With G₀W₀@r²SCAN, we obtain for YScTe2 (Pmma, #51) (start: r²SCAN) an inelastic lifetime τ of 2 eV electrons in the G0W0 approximation of 1.8 fs, a G₀W₀ IMFP for 2 eV electrons of 0.4 nm and a G₀W₀ IMFP for 5 eV electrons of 0.5 nm. Calculations on ZrSiTe (P4/nmm) (start: r²SCAN) with G₀W₀@r²SCAN yield an inelastic lifetime τ of 2 eV electrons in the G0W0 approximation of 14.1 fs, a G₀W₀ IMFP for 2 eV electrons of 6.5 nm, an inelastic lifetime τ of 2 eV holes in the G0W0 approximation of 15.1 fs, a hole λ_inel (2 eV, G₀W₀) of 6.3 nm and a G₀W₀ IMFP for 5 eV electrons of 1.3 nm. Calculations on CaMg2Au4 (I4/mmm, #139) with G₀W₀@r²SCAN yield an inelastic lifetime τ of 2 eV electrons in the G0W0 approximation of 7.9 fs, a G₀W₀ IMFP for 2 eV electrons of 6.1 nm, a G₀W₀ IMFP for 5 eV electrons of 1.1 nm, an inelastic lifetime τ of 2 eV holes in the G0W0 approximation of 9.4 fs and a hole λ_inel (2 eV, G₀W₀) of 7.6 nm. Calculations on Sn2SbSe (R-3m, #166) with G₀W₀@r²SCAN yield an inelastic lifetime τ of 2 eV electrons in the G0W0 approximation of 13.5 fs, a G₀W₀ IMFP for 2 eV electrons of 15.3 nm, a G₀W₀ IMFP for 5 eV electrons of 2.4 nm, an inelastic lifetime τ of 2 eV holes in the G0W0 approximation of 6.0 fs and a hole λ_inel (2 eV, G₀W₀) of 4.7 nm.